Calculated properties

Calculations on Ho6MnTe2 in #189 with r2SCAN+rVV10 yield a phonon contribution to the entropy (T = 50 K) of 67.5 J/(mol K), a phonon contribution to the entropy (T = 100 K) of 176.4 J/(mol K), a phonon contribution to the entropy (T = 200 K) of 316.8 J/(mol K), a phonon contribution to the entropy (T = 298 K) of 403.2 J/(mol K), a phonon contribution to the entropy (T = 600 K) of 558.0 J/(mol K) and a phonon contribution to the entropy (T = 1000 K) of 672.3 J/(mol K).

With r2SCAN+rVV10, we obtain for potassium triselenide (K2Se3) in #36 a phonon contribution to the entropy (T = 50 K) of 37.0 J/(mol K), a phonon contribution to the entropy (T = 100 K) of 93.0 J/(mol K), a phonon contribution to the entropy (T = 200 K) of 168.0 J/(mol K), a phonon contribution to the entropy (T = 298 K) of 215.5 J/(mol K), a phonon contribution to the entropy (T = 600 K) of 301.0 J/(mol K) and a phonon contribution to the entropy (T = 1000 K) of 364.5 J/(mol K).

Calculations on CsBeAsO4 in #33 with DFT-r2SCAN yield a phonon contribution to the entropy (T = 50 K) of 21.0 J/(mol K), a phonon contribution to the entropy (T = 100 K) of 53.2 J/(mol K), a phonon contribution to the entropy (T = 200 K) of 107.8 J/(mol K), a phonon contribution to the entropy (T = 298 K) of 152.6 J/(mol K), a phonon contribution to the entropy (T = 600 K) of 251.3 J/(mol K) and a phonon contribution to the entropy (T = 1000 K) of 333.9 J/(mol K).

Calculations on Ag3NbTe2S2 in #35 with r2SCAN+rVV10 yield a phonon contribution to the entropy (T = 50 K) of 63.2 J/(mol K), a phonon contribution to the entropy (T = 100 K) of 137.6 J/(mol K), a phonon contribution to the entropy (T = 200 K) of 246.4 J/(mol K), a phonon contribution to the entropy (T = 298 K) of 318.4 J/(mol K), a phonon contribution to the entropy (T = 600 K) of 453.6 J/(mol K) and a phonon contribution to the entropy (T = 1000 K) of 554.4 J/(mol K).

Calculations on Fe3(O2)4(PO4)2 in #12 with r2SCAN+U yield a phonon contribution to the entropy (T = 50 K) of 32 J/(mol K), a phonon contribution to the entropy (T = 100 K) of 111 J/(mol K), a phonon contribution to the entropy (T = 200 K) of 281 J/(mol K), a phonon contribution to the entropy (T = 298 K) of 418 J/(mol K), a phonon contribution to the entropy (T = 600 K) of 714 J/(mol K) and a phonon contribution to the entropy (T = 1000 K) of 960 J/(mol K).

Experimentally, NiAl (Pm-3m) has a standard entropy of 54.1 J/(mol K) (cubic, 298 K). With DFT-r2SCAN, we obtain for B2 nickel monoaluminide (NiAl) a phonon contribution to the entropy (T = 50 K) of 2.4 J/(mol K), a phonon contribution to the entropy (T = 100 K) of 12.2 J/(mol K), a phonon contribution to the entropy (T = 200 K) of 33.6 J/(mol K), a phonon contribution to the entropy (T = 298 K) of 50.2 J/(mol K), a phonon contribution to the entropy (T = 600 K) of 83.0 J/(mol K) and a phonon contribution to the entropy (T = 1000 K) of 108.0 J/(mol K).

As measured, VO(PO4) (phase not stated) has a standard entropy of 125.1 J/(mol K) (298 K). With r2SCAN+rVV10, we obtain for αII-vanadyl phosphate (VO(PO4)) a phonon contribution to the entropy (T = 50 K) of 5.6 J/(mol K), a phonon contribution to the entropy (T = 100 K) of 24.5 J/(mol K), a phonon contribution to the entropy (T = 200 K) of 66.5 J/(mol K), a phonon contribution to the entropy (T = 298 K) of 105.7 J/(mol K), a phonon contribution to the entropy (T = 600 K) of 198.1 J/(mol K) and a phonon contribution to the entropy (T = 1000 K) of 278.6 J/(mol K).

Calculations on YBiF6 in #225 with DFT-r2SCAN yield a phonon contribution to the entropy (T = 50 K) of 51.2 J/(mol K), a phonon contribution to the entropy (T = 100 K) of 118.4 J/(mol K), a phonon contribution to the entropy (T = 200 K) of 217.6 J/(mol K), a phonon contribution to the entropy (T = 298 K) of 286.4 J/(mol K), a phonon contribution to the entropy (T = 600 K) of 418.4 J/(mol K) and a phonon contribution to the entropy (T = 1000 K) of 518.4 J/(mol K).

Calculations on FePtSbO6 in P-31c with r2SCAN+U yield a phonon contribution to the entropy (T = 50 K) of 7.2 J/(mol K), a phonon contribution to the entropy (T = 100 K) of 30.6 J/(mol K), a phonon contribution to the entropy (T = 200 K) of 91.8 J/(mol K), a phonon contribution to the entropy (T = 298 K) of 148.5 J/(mol K), a phonon contribution to the entropy (T = 600 K) of 279.9 J/(mol K) and a phonon contribution to the entropy (T = 1000 K) of 387.9 J/(mol K).

With DFT-r2SCAN, we obtain for Sc3AlN2 in #194 a phonon contribution to the entropy (T = 50 K) of 4.2 J/(mol K), a phonon contribution to the entropy (T = 100 K) of 21.6 J/(mol K), a phonon contribution to the entropy (T = 200 K) of 70.8 J/(mol K), a phonon contribution to the entropy (T = 298 K) of 114.6 J/(mol K), a phonon contribution to the entropy (T = 600 K) of 207.6 J/(mol K) and a phonon contribution to the entropy (T = 1000 K) of 281.4 J/(mol K).

With DFT-r2SCAN, we obtain for MnThSe3 in Cmcm a phonon contribution to the entropy (T = 50 K) of 28.5 J/(mol K), a phonon contribution to the entropy (T = 100 K) of 80.0 J/(mol K), a phonon contribution to the entropy (T = 200 K) of 154.0 J/(mol K), a phonon contribution to the entropy (T = 298 K) of 201.0 J/(mol K), a phonon contribution to the entropy (T = 600 K) of 286.5 J/(mol K) and a phonon contribution to the entropy (T = 1000 K) of 350.0 J/(mol K).

With r2SCAN+U, we obtain for Cu2FeAlO4 in #164 a phonon contribution to the entropy (T = 50 K) of 11.2 J/(mol K), a phonon contribution to the entropy (T = 100 K) of 40.0 J/(mol K), a phonon contribution to the entropy (T = 200 K) of 99.2 J/(mol K), a phonon contribution to the entropy (T = 298 K) of 152.8 J/(mol K), a phonon contribution to the entropy (T = 600 K) of 271.2 J/(mol K) and a phonon contribution to the entropy (T = 1000 K) of 368.0 J/(mol K).

With r2SCAN+rVV10, we obtain for Cs3TaS4 in #62 a phonon contribution to the entropy (T = 50 K) of 79.2 J/(mol K), a phonon contribution to the entropy (T = 100 K) of 164.0 J/(mol K), a phonon contribution to the entropy (T = 200 K) of 274.4 J/(mol K), a phonon contribution to the entropy (T = 298 K) of 347.2 J/(mol K), a phonon contribution to the entropy (T = 600 K) of 481.6 J/(mol K) and a phonon contribution to the entropy (T = 1000 K) of 582.4 J/(mol K).

Calculations on ZnIn2GeN4 in #121 with DFT-r2SCAN yield a phonon contribution to the entropy (T = 50 K) of 11.2 J/(mol K), a phonon contribution to the entropy (T = 100 K) of 43.2 J/(mol K), a phonon contribution to the entropy (T = 200 K) of 106.4 J/(mol K), a phonon contribution to the entropy (T = 298 K) of 159.2 J/(mol K), a phonon contribution to the entropy (T = 600 K) of 277.6 J/(mol K) and a phonon contribution to the entropy (T = 1000 K) of 374.4 J/(mol K).

Calculations on Pb2Cu(OH)4Cl2 in #99 with r2SCAN+rVV10 yield a phonon contribution to the entropy (T = 50 K) of 43 J/(mol K), a phonon contribution to the entropy (T = 100 K) of 109 J/(mol K), a phonon contribution to the entropy (T = 200 K) of 218 J/(mol K), a phonon contribution to the entropy (T = 298 K) of 302 J/(mol K), a phonon contribution to the entropy (T = 600 K) of 477 J/(mol K) and a phonon contribution to the entropy (T = 1000 K) of 619 J/(mol K).

With DFT-r2SCAN, we obtain for Ba2Ca(BO3)2 in C2/m a phonon contribution to the entropy (T = 50 K) of 21 J/(mol K), a phonon contribution to the entropy (T = 100 K) of 69 J/(mol K), a phonon contribution to the entropy (T = 200 K) of 160 J/(mol K), a phonon contribution to the entropy (T = 298 K) of 230 J/(mol K), a phonon contribution to the entropy (T = 600 K) of 382 J/(mol K) and a phonon contribution to the entropy (T = 1000 K) of 510 J/(mol K).

Calculations on Zn2SnSiAs4 in #121 with DFT-r2SCAN yield a phonon contribution to the entropy (T = 50 K) of 30.4 J/(mol K), a phonon contribution to the entropy (T = 100 K) of 89.6 J/(mol K), a phonon contribution to the entropy (T = 200 K) of 190.4 J/(mol K), a phonon contribution to the entropy (T = 298 K) of 261.6 J/(mol K), a phonon contribution to the entropy (T = 600 K) of 395.2 J/(mol K) and a phonon contribution to the entropy (T = 1000 K) of 496.0 J/(mol K).

With DFT-r2SCAN, we obtain for arsenopyrite-type RuSbS a phonon contribution to the entropy (T = 50 K) of 4.2 J/(mol K), a phonon contribution to the entropy (T = 100 K) of 19.8 J/(mol K), a phonon contribution to the entropy (T = 200 K) of 53.1 J/(mol K), a phonon contribution to the entropy (T = 298 K) of 78.3 J/(mol K), a phonon contribution to the entropy (T = 600 K) of 127.5 J/(mol K) and a phonon contribution to the entropy (T = 1000 K) of 165.0 J/(mol K).

With DFT-r2SCAN, we obtain for Ta2S3 in P6322 a phonon contribution to the entropy (T = 50 K) of 8.5 J/(mol K), a phonon contribution to the entropy (T = 100 K) of 32.5 J/(mol K), a phonon contribution to the entropy (T = 200 K) of 83.5 J/(mol K), a phonon contribution to the entropy (T = 298 K) of 124.0 J/(mol K), a phonon contribution to the entropy (T = 600 K) of 204.5 J/(mol K) and a phonon contribution to the entropy (T = 1000 K) of 267.0 J/(mol K).

With DFT-r2SCAN, we obtain for ZnInCrSe4 in #74 a phonon contribution to the entropy (T = 50 K) of 28.7 J/(mol K), a phonon contribution to the entropy (T = 100 K) of 88.2 J/(mol K), a phonon contribution to the entropy (T = 200 K) of 184.8 J/(mol K), a phonon contribution to the entropy (T = 298 K) of 249.2 J/(mol K), a phonon contribution to the entropy (T = 600 K) of 368.2 J/(mol K) and a phonon contribution to the entropy (T = 1000 K) of 456.4 J/(mol K).

With DFT-r2SCAN, we obtain for BaH2TeO2F4 in #31 a phonon contribution to the entropy (T = 50 K) of 28 J/(mol K), a phonon contribution to the entropy (T = 100 K) of 79 J/(mol K), a phonon contribution to the entropy (T = 200 K) of 167 J/(mol K), a phonon contribution to the entropy (T = 298 K) of 235 J/(mol K), a phonon contribution to the entropy (T = 600 K) of 376 J/(mol K) and a phonon contribution to the entropy (T = 1000 K) of 490 J/(mol K).

With r2SCAN+U, we obtain for Cu3MgFe2O8 in #166 a phonon contribution to the entropy (T = 50 K) of 8 J/(mol K), a phonon contribution to the entropy (T = 100 K) of 46 J/(mol K), a phonon contribution to the entropy (T = 200 K) of 153 J/(mol K), a phonon contribution to the entropy (T = 298 K) of 251 J/(mol K), a phonon contribution to the entropy (T = 600 K) of 463 J/(mol K) and a phonon contribution to the entropy (T = 1000 K) of 634 J/(mol K).

Calculations on CsNdS2 in #194 with r2SCAN+rVV10 yield a phonon contribution to the entropy (T = 50 K) of 23.2 J/(mol K), a phonon contribution to the entropy (T = 100 K) of 60.0 J/(mol K), a phonon contribution to the entropy (T = 200 K) of 115.6 J/(mol K), a phonon contribution to the entropy (T = 298 K) of 152.4 J/(mol K), a phonon contribution to the entropy (T = 600 K) of 220.4 J/(mol K) and a phonon contribution to the entropy (T = 1000 K) of 270.8 J/(mol K).

Calculations on Rb2AgSb in Cmcm with r2SCAN+rVV10 yield a phonon contribution to the entropy (T = 50 K) of 53.6 J/(mol K), a phonon contribution to the entropy (T = 100 K) of 108.8 J/(mol K), a phonon contribution to the entropy (T = 200 K) of 173.6 J/(mol K), a phonon contribution to the entropy (T = 298 K) of 212.4 J/(mol K), a phonon contribution to the entropy (T = 600 K) of 281.6 J/(mol K) and a phonon contribution to the entropy (T = 1000 K) of 332.4 J/(mol K).